Q: What does PBEsol give for NaCl-type strontia?
A: The unit cell volume is 135.2 Å³, the number of formula units Z is 4 and the volume per atom is 16.91 Å³.

Q: What does PBEsol give for Rb4H2O2BrCl in Pm?
A: The unit cell volume (Z = 1) is 245.8 Å³.

Task: estimate the r2SCAN result for LaY2In3 in P4/mmm.
Answer: unit cell volume 167.5 Å³ and number of formula units Z 1

Task: estimate the AM05 result for FeZn2InN in P4/mmm (remark: not the ground state).
Answer: unit cell volume 68.30 Å³ and number of atoms in the cell 5

Q: What does MACE-MPA-0+D3(BJ) (machine-learned potential) give for Bi4TeSO12 in C222?
A: The unit cell volume is 508.2 Å³ and the number of atoms in the cell is 36.

Q: What does PET-OMat-S (machine-learned potential) give for Pb2CoNbO6 in Fm-3m?
A: The unit cell volume (40 atoms) is 498.5 Å³.

Q: What does PBEsol give for TiSnPt2S7Te in Cm?
A: The unit cell volume is 508.7 Å³, the number of formula units Z is 2 and the volume per atom is 21.20 Å³.

Q: What does PBE give for Ca2Bi in I4/mmm?
A: The unit cell volume is 403.5 Å³ and the number of formula units Z is 4.